Computed values

[r2SCAN0] Cs2KAlCl6 (#225): unit-cell volume (40 atoms) = 1193 Å³
[DFT (PBEsol)] CaNbIr2Zn (#22): unit-cell volume (20 atoms) = 374.2 Å³, volume per atom = 18.71 Å³
[r2SCAN meta-GGA] PbCuScS3 (#63): unit-cell volume = 479.3 Å³, number of atoms in the cell = 24
[r2SCAN meta-GGA] Nd2O2S (#164): unit-cell volume (Z = 1) = 93.30 Å³, volume per atom = 18.66 Å³
[DFT (PBEsol)] SrCaIr2Fe2Si4 (#21): unit-cell volume (20 atoms) = 325.0 Å³
[r2SCAN+rVV10] Sr2Sb (I4/mmm): unit-cell volume (12 atoms) = 445.1 Å³
[DFT (PBE)] LaFe2Ga2 (#139): unit-cell volume (10 atoms) = 181.7 Å³
[r2SCAN meta-GGA] Rb2TeCl6 (#87): unit-cell volume = 548.4 Å³, number of formula units Z = 2
[r2SCAN+rVV10] BiSbTe3 (#10): unit-cell volume = 341.6 Å³, number of formula units Z = 2
[DFT (PBE)] KTe (#194): unit-cell volume (8 atoms) = 345.1 Å³
[PET-OMat-S (machine-learned potential)] ordered In0.75Al0.25As (#25): unit-cell volume (8 atoms) = 223.5 Å³
[PET-OMAD-S (machine-learned potential)] Pb3ZrTiSnO9 (#8): unit-cell volume (30 atoms) = 406.3 Å³
[CHGNet 0.3.0 (machine-learned potential)] SnSi3 (P3m1): unit-cell volume (4 atoms) = 95.24 Å³, volume per atom = 23.81 Å³
[r2SCAN meta-GGA] Rh2AuSi4 (#166): unit-cell volume (hexagonal axes, 21 atoms) = 329.1 Å³, volume per atom = 15.67 Å³
[r2SCAN meta-GGA] BaBiSbSe2 (#6): unit-cell volume = 2590 Å³, number of formula units Z = 15
[HSEsol] Cs16Ag7In8RhCl48 (#225): unit-cell volume = 8986 Å³, number of formula units Z = 4, volume per atom = 28.08 Å³
[DFT-LDA] Hf2ZrInC (#123): unit-cell volume = 88.38 Å³, number of formula units Z = 1
[r2SCAN meta-GGA] Al2SbAs (#122): unit-cell volume = 415.7 Å³, number of formula units Z = 4
[DFT (PBE)] AgAsF4 (#65): unit-cell volume = 201.5 Å³, number of atoms in the cell = 12, volume per atom = 16.79 Å³
[WC] NaTi2O4 (Imm2): unit-cell volume = 167.7 Å³, number of formula units Z = 2
[r2SCAN+rVV10] K2Pd3ThS6 (#69): unit-cell volume (Z = 8) = 2313 Å³
[r2SCAN+rVV10] InSbSe (P-3m1): unit-cell volume (6 atoms) = 189.2 Å³
[r2SCANh] Cu2CdGeSeS3 (#1): unit-cell volume (8 atoms) = 164.9 Å³
[revPBE] Li2SiO3 (#36): unit-cell volume (Z = 4) = 251.5 Å³, volume per atom = 10.48 Å³